Calculated properties

| Crystal | Symmetry | Theory | Result |
|---|---|---|---|
| tetragonal La2NiBi6 | No. 115 | r²SCAN | total magnetic moment 0.00 μB/formula unit |
| KYTe2 | R-3m | r²SCAN | net magnetic moment per formula unit 0.00 μB |